| Compound | Space group | Theory | Result |
|---|---|---|---|
| ordered YIn0.5Ga0.5O3 | R3, rhombohedral | LAK | unit-cell volume (hexagonal axes) 394.6 Å³; number of atoms in the cell 30 |
| RbN3 | P4/mmm | DFT (LDA) | unit-cell volume (4 atoms) 70.91 Å³ |
| LiScAs2O7 | C2, monoclinic | DFT-PBEsol | unit-cell volume (22 atoms) 275.2 Å³ |
| ordered Si0.5Ge0.5O2 | P1, triclinic | DFT (r2SCAN) | unit-cell volume (18 atoms) 233.8 Å³ |